Simulation summary

amorphous Zr2Al2O7, Ta on Zr's site, mean over sites by DFT-HSE06 (remark: this method failed its lab check; a learned potential made the glass) => donor level (+1/0) above E_v 4.32 eV, donor level (+1/0) below E_c 0.95 eV, acceptor level (0/−1) above E_v 4.82 eV, acceptor level (0/−1) below E_c 0.45 eV, transition level (+1/−1) above E_v 4.57 eV, transition level (+1/−1) below E_c 0.70 eV
Zr3Cu2Zn in Cmmm by DFT-r2SCAN => density of states at the Fermi level 0.65 per eV per atom